Pb2SSe (C2/m), -3% biaxial strain in the (001) plane; HSE12s; mean atomic volume: 26.8 Å3/atom
AgCuIn2Te2Se2 (#5); r²SCAN+rVV10; mean atomic volume: 28.6 Å3/atom